Calculated properties

monoclinic MnSc2CrO7 (space group C2/m, no. 12)
functional: r2SCAN+U
magnetic moment: 5.00 μB per formula unit

Rb4Re2O9 (space group C2)
functional: DFT-r2SCAN
total spin moment: 0.00 μB per formula unit

cubic LiPd2Cd (space group Fm-3m, no. 225)
functional: DFT-r2SCAN
total spin moment: 0.00 μB/formula unit

Fe3Rh4Ir (space group Pmma)
functional: DFT-r2SCAN
net magnetic moment per formula unit: 0.00 μB

WMoO6 (space group R3)
functional: r2SCAN+U
total magnetic moment: 0.00 μB per formula unit

tetragonal NpFe4Al8 (space group I4/mmm, no. 139)
functional: DFT-r2SCAN
total magnetic moment: 3.63 μB per formula unit

orthorhombic La2YGe6 (space group Cmmm, no. 65)
functional: DFT-r2SCAN
net moment: 0.00 μB per formula unit

monoclinic Ti2Cl3I2Br (space group Pm, no. 6)
functional: DFT-r2SCAN
total spin moment: 0.00 μB per formula unit

trigonal VSnSe4 (space group P-3m1, no. 164)
functional: DFT-r2SCAN
remark: another spin order may be lower
net magnetic moment: 1.09 μB per formula unit

Li2HgSnSe4 (space group I-42m)
functional: r2SCAN+rVV10
net magnetic moment: 0.00 μB/formula unit

Fe2AlSn (space group P6/mmm)
functional: DFT-r2SCAN
remark: the magnetic order is undecided
total magnetic moment: 2.10 μB/formula unit

orthorhombic YFeCo (space group Imma, no. 74)
functional: DFT-r2SCAN
total magnetic moment: 3.11 μB/formula unit

Hf5Sb3 (space group P63/mcm)
functional: DFT-r2SCAN
net magnetic moment: 0.00 μB per formula unit

monoclinic Ni2Pd4Cu3 (space group C2/m, no. 12)
functional: DFT-r2SCAN
net magnetic moment per formula unit: 2.03 μB

ScCo2Hf (space group Fm-3m)
functional: DFT-PBEsol
total magnetic moment: 0.98 μB per formula unit

tetragonal ScNbO4 (scandium niobate) (space group I41md, no. 109)
functional: DFT-r2SCAN
total spin moment per formula unit: 0.00 μB

RbCrSe2 (space group I-4m2)
functional: DFT-PBEsol
remark: another spin order may be lower
magnetic moment per formula unit: 3.0 μB

monoclinic CsAuCl4 (cesium tetrachloroaurate) (space group C2/c, no. 15)
functional: r2SCAN+rVV10
total magnetic moment: 0.00 μB/formula unit

L12 Ni3Fe (space group Pm-3m)
functional: DFT-r2SCAN
magnetic moment: 5.27 μB/formula unit

orthorhombic CaO3 (space group Aea2, no. 41)
functional: r2SCAN+U+rVV10
magnetic moment per formula unit: 0.00 μB

RbTaF6 (space group P312)
functional: DFT-PBE
net moment: 0.00 μB/formula unit

tetragonal Pb2BiVO6 (space group P4/mmm, no. 123)
functional: rSCAN
remark: not the ground state
net moment: 1.03 μB per formula unit

trigonal CsZr2N3 (space group P-3m1, no. 164)
functional: DFT-r2SCAN
total magnetic moment: 0.00 μB/formula unit

tetragonal C4H12Cl2CoN20 (space group P4nc, no. 104)
functional: vdW-DF
remark: other calculations of this phase find no net moment
net moment per formula unit: 1.00 μB

CaCrH5 (space group Pnma)
functional: DFT-r2SCAN
magnetic moment: 0.00 μB per formula unit

Mg2Al2O5 (space group Imma)
functional: DFT-r2SCAN
total magnetic moment: 0.00 μB per formula unit

Y4Pt2GeAs (space group Pm)
functional: DFT-r2SCAN
magnetic moment per formula unit: 0.00 μB

trigonal Sr3PrMg8(PO4)8 (space group P3, no. 143)
functional: PBE0
remark: 4f moments left out; the magnetic order is undecided
magnetic moment per formula unit: 1.00 μB

hexagonal WCo3B2 (space group P6/mmm, no. 191)
functional: DFT-PBE
total spin moment: 0.00 μB per formula unit

monoclinic FeVTe4 (space group C2/m, no. 12)
functional: r2SCAN+rVV10
total magnetic moment: 0.00 μB/formula unit

monoclinic NiMoO4 (nickel molybdate) (space group C2/m, no. 12)
functional: r2SCAN+U
remark: the magnetic order is undecided
magnetic moment per formula unit: 2.00 μB

cubic RhCu2 (space group Fd-3m, no. 227)
functional: AM05
remark: another spin order may be lower
net moment per formula unit: 0.50 μB